Computed values

Q: What does PET-MAD-S 1.6 (machine-learned potential) give for Ga3InP3Sb (space group No. 156)?
A: The conventional cell volume is 189.3 Å³ and the number of formula units Z is 1.

Q: What does LDA give for MgCaSe2 (space group No. 63)?
A: The conventional cell volume (Z = 4) is 383.7 Å³ and the volume per atom is 23.98 Å³.

Q: What does OFR2 give for Mg5CdPt4Au2 (space group I4/mmm)?
A: The conventional cell volume is 386.9 Å³ and the number of atoms in the cell is 24.

Task: estimate the PBE+U result for Ir3Eu3Sb4 (space group No. 220).
Answer: conventional cell volume 1003 Å³ and number of atoms in the cell 40